DFT results

Crystal	Symmetry	Method	Result
VSi2O6	C2/c	HSE06 hybrid DFT	conventional cell volume (Z = 4) 407.2 Å³; volume per atom 11.31 Å³
Cs2GeCl5Br	I4mm	vdW-DF2	volume of the conventional unit cell 586.2 Å³; number of formula units Z 2
K3NaN4Br2	Cm	r2SCAN meta-GGA	unit cell volume 472.9 Å³; number of atoms in the cell 20
VCr2C2	Cmcm	DFT (PBEsol)	volume of the unit cell (20 atoms) 179.0 Å³
Ti6ZnAs2	P-62m	r2SCAN+SOC	volume of the unit cell (Z = 1) 144.4 Å³; volume per atom 16.04 Å³
Hf15PdC8N8	P1	r2SCAN meta-GGA	conventional cell volume (Z = 1) 389.4 Å³
CaBi2O4	C2/m	r2SCAN meta-GGA	unit cell volume (Z = 2) 242.5 Å³
monoclinic InVO4	C2/m	r2SCAN0	cell volume V 648.2 Å³; number of atoms in the cell 48
Zr3IrCoNiAl3	P-6	DFT (PBEsol)	unit-cell volume (Z = 1) 143.6 Å³; volume per atom 15.95 Å³
SrIn2O4	Pnma	vdW-DF-cx	volume of the conventional unit cell 371.6 Å³; number of formula units Z 4
MgNiO2	R-3m	r2SCAN+U+rVV10	unit cell volume (hexagonal axes, Z = 3) 109.7 Å³
NbTa	Cmmm	DFT (PBE)	cell volume V 72.80 Å³; number of formula units Z 2; volume per atom 18.20 Å³
Ga3Al2N4P	Cm	DFT (PBEsol)	cell volume 247.5 Å³; number of formula units Z 2; volume per atom 12.38 Å³
Al2SiTe6	C2/c	r2SCAN+rVV10	unit cell volume (Z = 4) 1320 Å³
CeNiC2	Amm2	RPBE	unit cell volume 107.3 Å³; number of atoms in the cell 8
NaCl-type SnSb	-	DFT (PBE)	cell volume 236.0 Å³; number of formula units Z 4; volume per atom 29.50 Å³